Calculations on Ta2NiCl12 (P-1) (uniaxial strain ε = -1.2% along [100]) with r2SCAN+rVV10 yield a longest distance from Ta to its first shell of neighbours of 2.467 Å and a mean transverse strain of 0.286 %.